Simulation summary

When Mg3SiN (Pm-3m) is calculated with DFT-PBEsol, the magnetic moment is 0.00 μB/atom.
We ran r2SCAN shifted to the HSE06 gap on Ruddlesden–Popper Ba3O7Zr2 and found that its refractive index extrapolated to infinite wavelength is 2.00, its high-frequency dielectric constant is 4.00, its RI at 589 nm is 2.04, its double refraction at long wavelengths is 0.030, its refractive-index anisotropy at 589 nm is 0.033 and its V_d is 37.
When orthorhombic La4Pt3Sn (Pmm2) is calculated with DFT (r2SCAN), the bulk elastic modulus is 79 GPa.
When monoclinic Cl4I2NpRb2 (C2/m) is calculated with r2SCAN+rVV10, the electron effective mass along the b axis is 45 m₀.
When tetragonal Br4Cl2Cs2Ir (I4/mmm) is calculated with DFT (r2SCAN), the D(E) averaged from about 0.2 eV below to about 0.2 eV above E_F is 0.704 states/eV per atom, the spin polarization near E_F is -94.77 % and the largest local magnetic moment (spin contribution) is 0.607 Bohr magnetons.
We ran DFT (r2SCAN) on LaSnSi (Cmcm) and found that its wavelength at the reflectance minimum is 400 nm and its reflectance R(λ_dip) is 46 %.
We ran the study of doping limits (r2SCAN, against HSE06's band edges) on chalcopyrite AgAlS2 and found that its n-type doping limit below the CBM is 1.139 eV and its p-type doping limit relative to the valence band maximum is -0.04 eV.
We ran r2SCAN+rVV10 on monoclinic GaSe (C2/m) and found that its distance between nearest gallium atoms is 2.44 Å and its shortest Ga–Se bond length is 2.47 Å.
We ran DFT (r2SCAN) on Li2Nd2Ge3 (Cmcm) and found that its imaginary part of the dielectric constant due to interband transitions at 3 eV is 15 and its imaginary part of the dielectric constant due to interband transitions at 5 eV is 10.
We ran DFT (r2SCAN) on tetragonal B2Co5InSc2 (P4/mbm) and found that its Sc-3d N(E_F) per eV per Sc atom is 0.34, its Co-3d N(E_F) per eV per Co atom is 0.32, its In-5s N(E_F) per eV per In atom is 0.008, its In-5p N(E_F) per eV per In atom is 0.079 and its B-2p N(E_F) per eV per B atom is 0.14.
We ran DFT (r2SCAN) on Ti2MnPd9 (P4/mmm) and found that its Ti-3d N(E_F) per eV per Ti atom is 0.41, its Mn-3d N(E_F) per eV per Mn atom is 0.16 and its Pd-4d N(E_F) per eV per Pd atom is 0.34.
We ran hybrid DFT (HSE06) on orthorhombic B2CdO4 (Cccm) (remark: without LO-TO splitting) and found that its highest phonon wavenumber at q = 0 (without LO–TO splitting) is 1261 cm^-1.